Within r²SCAN, the (001) Al14P8Te9 surface (space group P21, No. 4) is found to have a γ_surf of 0.4 J/m².
Within r²SCAN, the (032) ordered ZnHf0.5Ti0.5N2 surface (space group Pc, No. 7) (remark: may be polar) is found to have a γ_surf of 1.9 J/m².
The (10-10) facet of Pb5CdS6 (lead cadmium sulfide) (space group P-3m1, No. 164) (slab thickness = 10.7 Å) was studied in DFT-LDA (remark: doubtful: it includes the strain energy of another functional's geometry), where its γ_surf equals 0.6 J/m².
the (001) GdBi2O4Cl surface (space group P4/mmm, No. 123) (terminated by a half-occupied layer of Cl over Bi) was studied in r²SCAN, where its γ_surf equals 0.4 J/m².